DFT results

crystal, space group, theory, result
ScZr3N4, Pm-3m, PET-OMat-S (machine-learned potential), volume of the conventional unit cell (8 atoms) 95.77 Å³; volume per atom 11.97 Å³
KMoReO6, P4mm, r2SCAN, volume of the conventional unit cell (Z = 1) 112.9 Å³; volume per atom 12.54 Å³
In4PAs2Sb, R3m, r²SCAN+D4, "volume of the conventional unit cell (hexagonal axes, 24 atoms) 698.4 Å³; volume per atom 29.10 Å³"
Cu3Au-type ScPt₃, -, SCAN, volume of the conventional unit cell (Z = 1) 61.28 Å³
F6 Hf1 Sr1, "R-3m, rhombohedral", r2SCAN, "volume of the conventional unit cell (hexagonal axes, Z = 3) 337.7 Å³"
S2 Se1 Zn3, "P3m1, trigonal", PW91, volume of the conventional unit cell 126.8 Å³; number of atoms in the cell 6; volume per atom 21.14 Å³
Ga5 Ir1 U1, "P4/mmm, tetragonal", r2SCAN, volume of the conventional unit cell (7 atoms) 126.5 Å³
vacancy-ordered double perovskite Cs2SnCl6, Fm-3m, r2SCAN, volume of the conventional unit cell 1144 Å³; number of formula units Z 4; volume per atom 31.77 Å³